GGA-PBE gives Ba2ZrHfO6 (space group P4/mmm) a conventional cell volume of 150.2 Å³ and a number of atoms in the cell of 10.
PBEsol+D3(BJ) predicts that B4As3N (space group P-43m) has a conventional cell volume of 89.35 Å³ and a number of formula units Z of 1.
PET-OMat-S (machine-learned potential) gives cubic double perovskite Sr2NiWO6 a conventional cell volume of 512.9 Å³, a number of formula units Z of 4 and a volume per atom of 12.82 Å³.
r²SCAN+rVV10 predicts that 3R-MoTe2 (space group R3m) has a conventional cell volume (hexagonal axes) of 233.2 Å³ and a number of formula units Z of 3.
GFN1-xTB (tight binding) gives PtCo2NiSi8 (space group C2/m) a conventional cell volume (Z = 2) of 356.8 Å³.
GGA-PBEsol predicts that CoPd3S (space group R-3c) has a conventional cell volume (hexagonal axes) of 400.2 Å³ and a number of atoms in the cell of 30.
MACE-MPA-0 (machine-learned potential) gives Nb3WMo8 (space group Immm) a conventional cell volume of 390.3 Å³ and a number of atoms in the cell of 24.
MACE-MPA-0 (machine-learned potential) gives HgSiO3 (space group C2/m) a conventional cell volume (20 atoms) of 244.5 Å³.
r²SCAN gives NaCl-type NaH a conventional cell volume (8 atoms) of 110.2 Å³.
r²SCAN gives Sc6Co5 (space group I4/mmm) a conventional cell volume (Z = 2) of 362.8 Å³.
PET-OMat-S (machine-learned potential) gives Nb2Co2CuAg (space group Pmma) a conventional cell volume (12 atoms) of 173.1 Å³.
r²SCAN+rVV10 predicts that MgIn2S2 (space group P-3m1) has a conventional cell volume of 111.3 Å³, a number of atoms in the cell of 5 and a volume per atom of 22.27 Å³.